Simulation summary

Compound	Space group	Theory	DOS at E_F [per eV per atom]
Ca₄Pd₂Ag	Cm, #8	r2SCAN meta-GGA	0.38
Zn₄Ga₄Sn	C2/m, #12	r2SCAN meta-GGA	0.31
SrCu₅In₂	Immm, #71	r2SCAN meta-GGA	0.34
YRuIr₂B	P4/mmm, #123	r2SCAN meta-GGA	0.32